DFT results

crystal	space group	theory	result
YTeH	P6_3/mmc	WC	conventional cell volume (6 atoms) 114.4 Å³; volume per atom 19.07 Å³
Hg2Cd4SeTe5	P3m1	PBEsol	conventional cell volume (12 atoms) 399.3 Å³
Hf2SnSiO8	I-4m2	PBEsol	conventional cell volume (24 atoms) 283.9 Å³
KCrF6	R-3	r2SCAN+U	conventional cell volume (hexagonal axes) 330.0 Å³; number of atoms in the cell 24
Mg2PtGe	P6_3/mmc	r2SCAN+rVV10	conventional cell volume 141.9 Å³; number of formula units Z 2
LiRhS2	P-3m1	PBEsol	conventional cell volume (Z = 1) 61.22 Å³; volume per atom 15.30 Å³
α-cristobalite germania	P4_12_12	r2SCAN-L	conventional cell volume 171.8 Å³; number of formula units Z 4
NaCu7Ti2Se8	F-43m	HSE06	conventional cell volume 1549 Å³; number of formula units Z 4; volume per atom 21.52 Å³
GaAs	P63/mmc	r2SCAN	conventional cell volume (4 atoms) 76.61 Å³
antifluorite lithium selenide	Fm-3m	PBE	conventional cell volume (Z = 4) 217.5 Å³
YMn2H6	F-43m	r2SCAN	conventional cell volume 293.8 Å³; number of formula units Z 4
Na3As-type sodium antimonide	-	revPBE	conventional cell volume (8 atoms) 248.9 Å³
LiSrSn2	Cmcm	r2SCAN	conventional cell volume 432.5 Å³; number of atoms in the cell 16; volume per atom 27.03 Å³
BeSiSb2	I-42d	PBEsol	conventional cell volume 388.3 Å³; number of atoms in the cell 16; volume per atom 24.27 Å³
Mo5Ir4Ni	P4/mmm	r2SCAN	conventional cell volume (10 atoms) 144.1 Å³
K3USn2Se6	C2/m	r2SCAN+rVV10	conventional cell volume 712.1 Å³; number of formula units Z 2; volume per atom 29.67 Å³